Calculated properties

We ran DFT (r2SCAN) on Cu₂InGaS₄ (space group No. 82) and found that its rms deviation of indium atoms from their equilibrium positions along one axis at 0 K is 4.1 pm and its rms deviation of indium atoms from their equilibrium positions along one axis at 300 K is 9.9 pm.

When Sr3CoRuO6 (space group C2/c) is calculated with hybrid DFT (HSE06), the calculated bandgap energy is 2.1 eV.

When LiBaPrO₃ (space group No. 11) is calculated with r2SCAN shifted to the HSE06 gap, the RI at 589 nm (vibration direction 37° from a) is 1.92, the n(589 nm) at 49° from c is 1.96 and the n (E ∥ b, λ = 589 nm) is 1.96.

We ran DFT (r2SCAN) on SnGe₇C₂ (space group No. 119) and found that its lowest zone-center optical phonon frequency (negative if imaginary) is 42.95 cm-1.